DFT results

tetragonal Ag5 Sn1 Zn1 (space group P4/mmm)
functional: r²SCAN
N(EF) including spin-orbit coupling: 0.33 per eV per atom